DFT results

Hole transport in stillwellite-type BaBAsO5 was studied in HSE06+SOC, where its (PF/τ)_max (300 K) equals 17 ×10¹⁰ W/(m K² s), its (PF/τ)_max (600 K) equals 22 ×10¹⁰ W/(m K² s) and its (PF/τ)_max (900 K) equals 24 ×10¹⁰ W/(m K² s).
Conduction-band electrons in Y3NbO7 (yttrium niobium oxide) (space group P-1) was studied in HSE06+SOC, where its (PF/τ)_max (300 K) equals 9.9 ×10¹⁰ W/(m K² s), its (PF/τ)_max (600 K) equals 21 ×10¹⁰ W/(m K² s) and its (PF/τ)_max (900 K) equals 32 ×10¹⁰ W/(m K² s).
Hole transport in 2H-PbI2 was studied in r²SCAN+SOC, where its (PF/τ)_max (300 K) equals 16 ×10¹⁰ W/(m K² s), its (PF/τ)_max (600 K) equals 44 ×10¹⁰ W/(m K² s) and its (PF/τ)_max (900 K) equals 63 ×10¹⁰ W/(m K² s).
Holes in CuAuAl2Te4 (space group I-4) was studied in HSE06+SOC, where its (S²σ/τ)_max at T = 600 K subject to abs(S) ≥ 100 μV/K equals 19 ×10¹⁰ W/(m K² s).